DFT results

- SnSO$_{4}$ [No. 62]: r²SCAN+rVV10 and r²SCAN conduction-band Fröhlich electron–phonon coupling constant 4.28, electron-polaron binding energy E$_{b}$ 186 meV, polaronic electron mass 2.6 m_0, hole–LO-phonon Fröhlich coupling α$_{h}$ 5.81, effective LO phonon energy ħω_LO 41 meV
- KBiSe$_{2}$ [No. 160]: DFT (PBEsol) (remark: without LO-TO splitting) ω$_{max}$(Γ) 159 cm^-1
- Sr$_{2}$AlO$_{4}$(0 0 1) [No. 139]: DFT (r2SCAN) (remark: on (001), next to O) r2SCAN energy of CH$_{4}$ fragments coadsorbed on neighboring sites -3.60 eV
- Ca2FeAsO6 [P4mm]: r²SCAN+U shifted to the HSE06 gap ordinary refractive index at 589 nm 1.98, n$_{c}$(589 nm) 1.97
- BaMoAgP$_{3}$ [No. 2]: DFT (r2SCAN) calculated density 5.79 g cm⁻³, E$_{hull}$ (compound itself excluded from the hull) 187 meV/atom, cohesive energy per atom 4.00 eV atom⁻¹, density of states at the Fermi energy 0.27 per eV per atom
- LaCeI4 [P2/m]: r²SCAN+rVV10 enthalpy of formation -1.5 eV atom⁻¹
- C16H18N2O [P-1]: r²SCAN+rVV10 volume 9 Å³ per atom
- Hf$_{2}$N [No. 136]: r²SCAN+SOC volume 15 Å³ per atom
- RbZn$_{4}$P$_{3}$ [No. 123]: r²SCAN+SOC (remark: The undoped crystal's own electrons and holes change the coefficient by 10 μV/K or more up to 10¹⁹ per cm³ at 600 K and up to 10²⁰ at 900 K, and the second set's often at heavier doping and lower temperature too. Those values, of which some even have their sign reversed, hang on the gap, and on giving electrons and holes the same relaxation time. r2SCAN usually makes a gap too narrow. HSE06 gives these bands a gap of 0.96 eV) σ$_{a}$/τ (undoped, 300 K) 0.00081 ×10¹⁸ per Ω m s, σ$_{a}$/τ (undoped, 600 K) 0.19 ×10¹⁸ per Ω m s, σ$_{a}$/τ (undoped, 900 K) 1.4 ×10¹⁸ per Ω m s, undoped electrical conductivity over relaxation time along the c axis at room temperature 1.1e-05 ×10¹⁸ per Ω m s, undoped electrical conductivity over relaxation time along the c axis at 600 K 0.0033 ×10¹⁸ per Ω m s, undoped electrical conductivity over relaxation time along the c axis at 900 K 0.032 ×10¹⁸ per Ω m s
- Hf$_{2}$S(0001) [P6$_{3}$/mmc]/As$_{2}$Se$_{3}$(010) [P2$_{1}$/c] interface: r²SCAN+rVV10 (remark: this method failed a lab check: work of separation) work of interfacial separation 3.32 J/m²
- TmPt$_{2}$Sn [No. 194]: DFT (r2SCAN) (remark: metallic, and in good metals electrons carry most of the heat) Wiedemann–Franz electronic thermal conductivity at room temperature 44 W/mK, bulk-to-shear modulus ratio 2.67, v$_{l}$ 3.94 km/s, transverse sound velocity 1.97 km/s, mean sound speed 2.21 km/s, Debye temperature θ$_{D}$ 244 K, lower limit of lattice thermal conductivity 0.60 W/mK
- Co$_{2}$Ni$_{8}$Zn [No. 12]: DFT (PBEsol) volume 11 Å³ per atom
- ScZrNi$_{4}$Al$_{2}$ [No. 187]: BLYP volume 15 Å³ per atom
- MgZr$_{3}$CN$_{3}$ [No. 221], neutral vacant nitrogen site (VN): r²SCAN with the RPA's correction RPA-corrected E$_{vac}$ (most electronegative element) 3.54 eV
- Cu$_{2}$AuSn [No. 123]: SCAN DOS within ~0.2 eV of E$_{F}$ 0.284 states/eV per atom, mean Fermi velocity ⟨v$_{F}$⟩ 11.03 10⁵ m/s
- Ta(110) [Im$\bar{3}$m] on top of Mg$_{3}$BN$_{3}$(10$\bar{1}$0) [P6$_{3}$/mmc]: r²SCAN+rVV10 with HSE06 band edges (remark: this method failed a lab check: a barrier's change between two metals on one substrate) electron Schottky barrier 0.67 eV, hole Schottky barrier 1.91 eV
- Cd2GaBiO6 [R3], on the lattice of Cd2AlBiO6: hybrid DFT (HSE06) wavenumber of the lowest-lying optical phonon at the Brillouin zone centre (negative if imaginary) 94.40 cm^-1
- Ni9GaGe2 [P-3m1]: DFT (PBEsol) total magnetic moment per atom 0.1 μB/atom
- Y$_{2}$RhIr$_{3}$Ge$_{4}$ [No. 115]: DFT (r2SCAN) real part of the dielectric function at 633 nm -2.2, dielectric loss factor ε″ at 633 nm wavelength 16
- Ca$_{3}$AlN$_{3}$ [No. 14], native nitrogen interstitial (N$_{i}$): hybrid DFT (HSE06) (remark: further charges may be stable) (-1/-3) thermodynamic transition level above the valence band edge 3.00 eV, (-1/-3) thermodynamic transition level below the conduction band edge 0.64 eV
- Zr4AgN2 [Cmcm]: DFT (r2SCAN) average volume of zirconium atoms by Bader partitioning 15.0 Å3, average volume of silver atoms by Bader partitioning 25.9 Å3, average volume of nitrogen atoms by Bader partitioning 13.2 Å3
- amorphous In46Ga28Zn20Zr6 oxide: r²SCAN+rVV10 (remark: a learned potential made the glass) average Born dynamical charge of gallium 2.92 e, average Born dynamical charge of indium 3.26 e, average Born dynamical charge of oxygen -2.13 e, average Born dynamical charge of zinc 2.16 e, average Born dynamical charge of zirconium 4.96 e
- Cs$_{3}$KCd$_{2}$F$_{9}$ [No. 164]: DFT (r2SCAN) (remark: metallic, and in good metals electrons carry most of the heat) bulk-to-shear modulus ratio 2.31, v$_{l}$ 3.79 km/s, transverse sound velocity 1.99 km/s, mean sound speed 2.22 km/s, Debye temperature θ$_{D}$ 247 K, lower limit of lattice thermal conductivity 0.60 W/mK
- Ba$_{2}$La$_{2}$ZnW$_{2}$O$_{12}$ [No. 148]: DFT (r2SCAN) root mean square atomic displacement (Ba, ∥ c, 298 K) 0.100 Å, rms thermal displacement of Ba atoms normal to the c axis at 298 K 0.085 Å, root mean square atomic displacement (La, ∥ c, 298 K) 0.078 Å, rms thermal displacement of La atoms normal to the c axis at 298 K 0.078 Å, root mean square atomic displacement (Zn, ∥ c, 298 K) 0.084 Å, rms thermal displacement of Zn atoms normal to the c axis at 298 K 0.074 Å
- Y$_{11}$In$_{6}$Ge$_{4}$(1 0 1) [No. 139], 2 In termination above Y: DFT (r2SCAN) E$_{surf}$ 1.3 J/m²
- BeZn$_{4}$S$_{3}$Te$_{2}$ [No. 160]: SevenNet-l3i5 (machine-learned potential) (remark: without LO-TO splitting) ω$_{max}$(Γ) 424 cm^-1
- ordered CuGa$_{0.5}$Al$_{0.5}$SeS [No. 5]: r²SCAN with independent particles and HSE06's gap, where absorption reaches 1 per μm optical absorption edge taken at α = 1 μm⁻¹ 2.27 eV
- Rb2MnAlSe4 [Fddd]: r²SCAN+rVV10 calculated electronic band gap 0.0 eV
- 2H-MoSe2 [P63/mmc]: HSE06+SOC σ$_{a}$/τ (undoped, 900 K) 0.0025 ×10¹⁸ per Ω m s, undoped electrical conductivity over relaxation time along the c axis at 900 K 0.0021 ×10¹⁸ per Ω m s
- SnTa$_{3}$Te$_{6}$ [No. 193]: r²SCAN+rVV10 electric field gradient V$_{zz}$ at Sn 3.64 ×10²¹ V/m², EFG asymmetry (Sn) 0.00, electric field gradient V$_{zz}$ at Te 9.36 ×10²¹ V/m², EFG asymmetry (Te) 0.65
- MnNi$_{6}$Sn [No. 187]: DFT (r2SCAN) plasma frequency ω$_{p}$ 4.25 eV, square root of the mean-square Fermi velocity 3.10 ×10⁵ m/s, ρ·λ 10.6 ×10⁻¹⁶ Ω m², ħω_p,min 3.89 eV, largest intraband plasma frequency 4.89 eV, ρ$_{0λ}$ along the best axis 8.03 ×10⁻¹⁶ Ω m²
- La2Pd3AgAs4 [P-4m2]: DFT (r2SCAN) reflectance at 450 nm 47 %, reflectance at 550 nm 46 %, reflectance at 633 nm 44 %, reflectance at 650 nm 43 %